Simulation summary

According to r2SCAN meta-GGA, BaZn2GeAl [I4mm, #107] has a unit cell volume of 220.0 Å³ and a number of formula units Z of 2. At the DFT (PBEsol) level, Na2CdGeS4 [I-42m] shows a unit cell volume of 395.4 Å³, a number of formula units Z of 2 and a volume per atom of 24.71 Å³. At the DFT (PBE) level, PbBa3F8 [Pm-3m, #221] shows a unit cell volume of 235.7 Å³ and a number of atoms in the cell of 12. At the r2SCAN+U+rVV10 level, WVRbBr6 [P3, #143] shows a unit cell volume of 298.3 Å³ and a number of formula units Z of 1.